First-principles data

According to r2SCAN+U, GdMoO4 [I41/amd] has a bulk modulus of elasticity of 130 GPa.

At the r2SCAN level, Cu3O5Sr2 [Immm] shows a bulk modulus of elasticity of 126 GPa.